First-principles data

[PBEsol] MgCd4ZnO6 (Pm): longitudinal speed of sound in a polycrystal = 4.780 km/s, transverse speed of sound in a polycrystal = 1.891 km/s, elastic Debye temperature = 244.1 K
[r²SCAN] wolframite-type InVO4 (P2/c), (010) surface, ending in 2 O over V, from the bulk band edges: surface ionization energy = 7.51 eV
[r2SCAN+rVV10] CdZn2In2O6 (R3m), at 10 gigapascals: volume = 12.5 Å³/atom
[r²SCAN] Cu2PdSe3 (C2/m): mean Bader charge (Cu) = 0.43 e, mean Bader charge (Pd) = 0.26 e, mean Bader charge (Se) = -0.38 e
[r²SCAN] Pr2MoC2 (P42/mnm): superconducting gap without 4f moments = 0.26 meV, gap spread without 4f moments = 37 %, London penetration depth without 4f moments = 110 nm, coherence length without 4f moments = 130 nm, Sommerfeld coefficient with phonon enhancement = 9.4 mJ/(K² mol of formula units), states of both spins at Fermi level = 0.53 per eV per atom
[r2SCAN + SOC] CaRh2O4 (Fd-3m) (remark: The undoped crystal's own electrons and holes change the coefficient by 10 μV/K or more up to 10¹⁸ per cm³ at 900 K, and the second set's often at heavier doping and lower temperature too. Those values hang on the gap, and on giving electrons and holes the same relaxation time. r2SCAN usually makes a gap too narrow. HSE06 gives these bands a gap of 3.12 eV): undoped Seebeck coefficient (900 K) = -690 μV/K
[r²SCAN] Na2ZnO2 (P21/c): highest phonon frequency = 607 cm-1, mean phonon frequency = 264 cm-1, Debye temperature of the mean phonon frequency = 506 K, widest phonon gap = 0 cm-1, zero point energy = 49.0 meV/atom, isochoric specific heat at 298 K = 0.746 J/(g K)
[r2SCAN+rVV10] VSe3 (P21/m), at 300 K: frequency below which heat is carried (50%) = 42 cm-1, frequency below which heat is carried (90%) = 108 cm-1
[r²SCAN] La2Au4InSi3 (P-4m2): mean Bader basin volume (La) = 21.8 Å³, mean Bader basin volume (Au) = 23.9 Å³, mean Bader basin volume (In) = 19.0 Å³, mean Bader basin volume (Si) = 16.5 Å³
[HSE06] Ba2TeSe (R-3m): electronic permittivity = 5.01, refractive index = 2.24, birefringence = 0.005, reflectance below the gap = 0.146, electronic polarisability = 21.6 Å³ per formula unit
[r²SCAN] BaBiO(BO3) (Pnma), neutral barium vacancy (VBa), barium chemical potential at its upper limit: change of net moment = 0.0 μB
[AM05] ScCu2Al3 (P6/mmm) (remark: doubtful: it includes the strain energy of another functional's geometry): energy of formation = -0.33 eV/atom
[OFR2] V5MnOs4 (P4/mmm): density of states within about 0.2 eV of the Fermi level = 1.169 states/eV per atom
[r²SCAN] BaPdAgAu (R3m): permittivity at 633 nm (ε1) = -1.1, permittivity at 633 nm (ε2) = 7.5
[HSE06] Ag2NpI6 (R3): computed band gap = 1.58 eV
[r²SCAN] Y3Au4Sn2Si2 (Immm): resistivity times mean free path along worst axis = 73.3 ×10⁻¹⁶ Ω m²
[r2SCAN + SOC] SrCu2F8 (I422), electrons (remark: The electrons are so heavy that they may hop rather than move in bands, which the calculation assumes): highest power factor over relaxation time (300 K) = 8.8 ×10¹⁰ W/(m K² s), highest power factor over relaxation time (600 K) = 8.0 ×10¹⁰ W/(m K² s), highest power factor over relaxation time (900 K) = 6.3 ×10¹⁰ W/(m K² s)
[r2SCAN+rVV10] Ba6Bi2AsSe (P21/c): states at Fermi level with spin-orbit coupling = 0.35 per eV per atom
[r²SCAN] Mg2Rh3Ga2 (C2/m): colour CIELAB (L*) = 79, colour CIELAB (a*) = -3, colour CIELAB (b*) = 6, colour CIELAB (C*) = 7
[r2SCAN+rVV10] non-crystalline Hf0.73Al0.19Ti0.08O1.905 (remark: a learned potential made the glass): density = 8.110 g/cm³, Young's modulus = 137.564 GPa, mean coordination of the cations = 5.922, mean bond length = 2.046 Å, formation energy = -3.598 eV/atom
[MACE-MPA-0 (machine-learned potential)] Ca3Mn2FeO9 (P3m1): lowest optical phonon at the zone centre (negative if imaginary) = -179.2 cm⁻¹
[HSE06 + SOC] Na3LiP2O7 (C2221), free carriers (electrons): Seebeck coefficient at 900 K (doping 1e+18 per cm³) = -551 μV/K, Seebeck coefficient at 900 K (doping 1e+19 per cm³) = -354 μV/K, Seebeck coefficient at 900 K (doping 1e+20 per cm³) = -170 μV/K
[r2SCAN with HSE06 band edges] Ho–InAlP2(001) interface (remark: this method failed a lab check: a barrier's change between two contacts on one III–V crystal; this method failed a lab check: a barrier's change between two nitrides or other such compounds on Si or Ge; 4f levels left out): electron barrier = 0.490 eV, hole barrier = 1.74 eV
[PET-MAD-S 1.6 (machine-learned potential)] Nb3Ru4Sn (R-3m) (remark: without LO-TO splitting): top optical phonon = 200 cm-1